Computed values

Cr₃WO₆ (space group No. 146) | r2SCAN+U | E_form -2.16 eV/atom
InSnO₂ (space group No. 166) | r²SCAN | optical absorption per unit volume of a small spherical particle in water between 400 and 700 nm 48 μm²/μm³ | optical absorption per unit volume of a small spherical particle in water between 700 and 1350 nm 1.5 μm²/μm³
SbAsO₄ (space group No. 11) | r2SCAN+rVV10 | elastic stiffness constant C46 4.8 GPa
CaPtF₆ (011̄2) covered by MnPS₃ (001) | r2SCAN+rVV10 | W_sep 0.245 J m⁻² | shortest interatomic distance across the interface 2.95 Å | interface dipole (ID) -0.0464 eV